Computed values

Task: estimate the r²SCAN and r²SCAN+rVV10 result for hexagonal KZnSb (P-6m2).
Answer: largest ω$_{LO}$ among the polar modes 231 cm⁻¹

Q: What does r²SCAN+U and HSE06 give for trigonal MgInMoF$_6$ (P-31c)?
A: The largest ω$_{LO}$ among the polar modes is 539 cm⁻¹.

Q: What does r²SCAN give for orthorhombic Ba(BF$_4$)F (Pmn2$_1$) (remark: has imaginary modes)?
A: The largest ω$_{LO}$ among the polar modes is 1245 cm⁻¹.

Task: estimate the r²SCAN+U and HSE06 result for CrWO3 (P21/c).
Answer: largest ω$_{LO}$ among the polar modes 702 cm⁻¹

Task: estimate the r²SCAN result for rhombohedral SrAg$_6$F$_8$ (R-3).
Answer: largest ω$_{LO}$ among the polar modes 364 cm⁻¹

Q: What does r²SCAN and r²SCAN+rVV10 give for In2TeS2 (I41md)?
A: The largest ω$_{LO}$ among the polar modes is 324 cm⁻¹.

Task: estimate the r²SCAN and r²SCAN+rVV10 result for rhombohedral RbTbS$_2$ (R-3m).
Answer: largest ω$_{LO}$ among the polar modes 295 cm⁻¹

Q: What does r²SCAN+U and HSE06 give for FeS2O6 (P-1)?
A: The largest ω$_{LO}$ among the polar modes is 1282 cm⁻¹.

Q: What does r²SCAN+U and HSE06 give for monoclinic NaMo$_2$(PO$_4$)$_3$ (C2)?
A: The largest ω$_{LO}$ among the polar modes is 1250 cm⁻¹.

Task: estimate the r²SCAN result for clinopyroxene CaMgSi$_2$O$_6$.
Answer: largest ω$_{LO}$ among the polar modes 1136 cm⁻¹

Task: estimate the r²SCAN and r²SCAN+rVV10 result for orthorhombic ZrSiTe$_4$ (Cmc2$_1$).
Answer: largest ω$_{LO}$ among the polar modes 351 cm⁻¹

Q: What does r²SCAN give for orthorhombic SrBiO$_2$Br (Cmcm)?
A: The largest ω$_{LO}$ among the polar modes is 583 cm⁻¹.

Q: What does r²SCAN give for cubic Cs$_2$LiY(BH$_4$)$_6$ (Fm-3)?
A: The largest ω$_{LO}$ among the polar modes is 2510 cm⁻¹.

Q: What does PBEsol+U give for tetragonal MnRhSnO$_6$ (P4$_2$nm)?
A: The largest ω$_{LO}$ among the polar modes is 729 cm⁻¹.

Task: estimate the r²SCAN result for RbB3O5 (P212121).
Answer: largest ω$_{LO}$ among the polar modes 1497 cm⁻¹

Q: What does r²SCAN+U and HSE06 give for orthorhombic Cs$_4$Ni$_3$F$_{10}$ (Cmce)?
A: The largest ω$_{LO}$ among the polar modes is 482 cm⁻¹.